{"compound": "Fe11Ti5O24", "space_group": "P1, #1", "method": "r²SCAN", "remark": "the magnetic order is undecided", "magnetic moment [μB per formula unit]": 12.0}
{"compound": "Cs2NiAtO6", "space_group": "C2/m, #12", "method": "r2SCAN+U", "net moment [μB/formula unit]": 0.00}
{"compound": "K2Gd3YCl8", "space_group": "P-1", "method": "r²SCAN", "net moment [μB/formula unit]": 0.00}
{"compound": "Zr2Au", "space_group": "I4/mmm", "method": "r²SCAN", "total spin moment per formula unit [μB]": 0.00}